{"compound": "Sc2Ni3IrGe4", "space_group": "No. 115", "method": "r²SCAN", "interband ε2 at 0.5 eV": 30, "interband ε2 at 0.75 eV": 25, "interband ε2 at 1 eV": 25, "interband ε2 at 1.25 eV": 26, "interband ε2 at 1.5 eV": 23, "interband ε2 at 2 eV": 20}
{"compound": "CrMnRh2", "space_group": "No. 123", "method": "r²SCAN", "interband ε2 at 0.5 eV": 50, "interband ε2 at 0.75 eV": 55, "interband ε2 at 1 eV": 41, "interband ε2 at 1.25 eV": 42, "interband ε2 at 1.5 eV": 35, "interband ε2 at 2 eV": 27}
{"compound": "LaIr2Ge2", "space_group": "No. 139", "method": "r²SCAN", "interband ε2 at 3 eV": 15, "interband ε2 at 5 eV": 9.6}
{"compound": "Zn2Ga6Sn", "space_group": "No. 123", "method": "r²SCAN", "interband ε2 at 0.5 eV": 239, "interband ε2 at 0.75 eV": 120, "interband ε2 at 1 eV": 58, "interband ε2 at 1.25 eV": 48, "interband ε2 at 1.5 eV": 42, "interband ε2 at 2 eV": 23}
{"compound": "La2PTe", "space_group": "R3m", "method": "r2SCAN+rVV10", "interband ε2 at 0.5 eV": 0.01, "interband ε2 at 0.75 eV": 0.83, "interband ε2 at 1 eV": 5.1, "interband ε2 at 1.25 eV": 15, "interband ε2 at 1.5 eV": 5.5, "interband ε2 at 2 eV": 3.8}
{"compound": "BaSr2CaPt", "space_group": "No. 123", "method": "r²SCAN", "interband ε2 at 3 eV": 5.4, "interband ε2 at 5 eV": 1.9}
{"compound": "Pd6ZnAs", "space_group": "No. 123", "method": "r²SCAN", "interband ε2 at 0.5 eV": 39, "interband ε2 at 0.75 eV": 46, "interband ε2 at 1 eV": 52, "interband ε2 at 1.25 eV": 47, "interband ε2 at 1.5 eV": 43, "interband ε2 at 2 eV": 33}
{"compound": "V12PtSi3", "space_group": "Pmmm", "method": "r²SCAN", "interband ε2 at 0.5 eV": 115, "interband ε2 at 0.75 eV": 65, "interband ε2 at 1 eV": 56, "interband ε2 at 1.25 eV": 48, "interband ε2 at 1.5 eV": 46, "interband ε2 at 2 eV": 33}